[r²SCAN] Rb2CdP2O7 (P2_1/c, no. 14): maximum phonon frequency = 1212 cm⁻¹, highest Γ-point LO phonon wavenumber = 1212 cm⁻¹, mean phonon frequency = 415 cm⁻¹, θD (from mean phonon frequency) = 797 K, widest gap in the phonon density of states = 122 cm⁻¹, zero-point energy = 77.2 meV per atom
[r2SCAN+rVV10] YMnTe3 (P2_1/m, no. 11): maximum phonon frequency = 205 cm⁻¹, mean phonon frequency = 109 cm⁻¹, θD (from mean phonon frequency) = 209 K, widest gap in the phonon density of states = 26 cm⁻¹, zero-point energy = 20.3 meV per atom, constant-volume specific heat (Cv, 298 K) = 0.231 J/(g K)
[r2SCAN+rVV10] diyttrium carbide electride: maximum phonon frequency = 512 cm⁻¹, mean phonon frequency = 233 cm⁻¹, θD (from mean phonon frequency) = 447 K, widest gap in the phonon density of states = 108 cm⁻¹, zero-point energy = 43.3 meV per atom, constant-volume specific heat (Cv, 298 K) = 0.348 J/(g K)
[r²SCAN] BaGa2GeS6 (BGGS) (P1, no. 1): maximum phonon frequency = 419 cm⁻¹, highest Γ-point LO phonon wavenumber = 419 cm⁻¹, mean phonon frequency = 213 cm⁻¹, θD (from mean phonon frequency) = 409 K, widest gap in the phonon density of states = 91 cm⁻¹, zero-point energy = 39.6 meV per atom
[r2SCAN+rVV10] AgCrP2Se6 (C2): maximum phonon frequency = 496 cm⁻¹, mean phonon frequency = 187 cm⁻¹, θD (from mean phonon frequency) = 358 K, widest gap in the phonon density of states = 114 cm⁻¹, zero-point energy = 34.7 meV per atom, constant-volume specific heat (Cv, 298 K) = 0.327 J/(g K)
[r²SCAN] Mg3MoO6 (R-3, no. 148): maximum phonon frequency = 832 cm⁻¹, mean phonon frequency = 382 cm⁻¹, θD (from mean phonon frequency) = 733 K, widest gap in the phonon density of states = 46 cm⁻¹, zero-point energy = 71.1 meV per atom, constant-volume specific heat (Cv, 298 K) = 0.702 J/(g K)
[r2SCAN+U] Ga4V2O9 (P-3c1, no. 165): maximum phonon frequency = 707 cm⁻¹, mean phonon frequency = 376 cm⁻¹, θD (from mean phonon frequency) = 721 K, widest gap in the phonon density of states = 0 cm⁻¹, zero-point energy = 69.9 meV per atom, constant-volume specific heat (Cv, 298 K) = 0.536 J/(g K)
[r²SCAN] La3AgO6 (P2/m, no. 10): maximum phonon frequency = 636 cm⁻¹, highest Γ-point LO phonon wavenumber = 636 cm⁻¹